Simulation summary

With HSE06, we obtain for MoHgInF6 (P312) a calculated band gap of 1.9 eV.
Calculations on BaSr3O4 (Cmmm) with HSE06 yield a calculated band gap of 4.2 eV.
With HSE06, we obtain for LaBO3 (P-1) a calculated band gap of 6.8 eV.
With HSE06, we obtain for LiGaS2 (lithium thiogallate) (P-4m2) a calculated band gap of 3.4 eV. Experiment gives LiGaS2 (Pna21) a band gap of 4.15 eV.
With HSE06, we obtain for Mg2LaBiO6 (R3) (R3 order with 50% unlike pairs) a calculated band gap of 1.9 eV.
Calculations on RbLiFe2Cl6 (P1) with HSE06 yield a calculated band gap of 3.7 eV.
Calculations on Li2S2O7 (Pnma) with r2SCAN yield a calculated band gap of 6.6 eV.
Calculations on BaPtWO6 (P312) with GW (G0W0@HSE06) yield a calculated band gap of 3.9 eV.
With HSE06, we obtain for Zn2MnNbO6 (P1) a calculated band gap of 2.6 eV.
Calculations on Ca2Ni2Si (Immm) with HSE06 yield a calculated band gap of 0.0 eV.
Calculations on Ga4SiC4 (P63mc) (ε_biax = +1.5% in the (0001) plane, all other strains zero) with r2SCAN yield a calculated band gap of 1.0 eV.
Calculations on ilmenite-type NaNbO3 (R-3) with HSE06 yield a calculated band gap of 5.8 eV. When NaNbO3 (Pbcm) is measured, the band gap is 3.26 eV.
Calculations on Ag4Mg2F9 (C2/c) with HSE06 yield a calculated band gap of 0.0 eV.
Calculations on Y3ReC6 (P63/m) with r2SCAN yield a calculated band gap of 0.0 eV.
With r2SCAN, we obtain for LuTiO3Br (C2/m) a calculated band gap of 3.1 eV.
Calculations on LuAuF6 (R-3) with PBEsol yield a calculated band gap of 0.0 eV.